We ran SCAN on Hf1 Se3 Te1 Zr1 [P3m1] and found that its density of states within about 0.2 eV of the Fermi energy is 0.163 states/eV per atom.
When Re3Ga [Fm-3m] is calculated with GGA-PBEsol, the density of states within about 0.2 eV of the Fermi energy is 0.886 states/eV per atom, the G_Hill is 74.20 GPa, the Hill-averaged Young's modulus is 206.8 GPa, the elastic stiffness c11 is 371.3 GPa, the elastic stiffness c12 is 299.0 GPa and the elastic stiffness c44 is 119.6 GPa.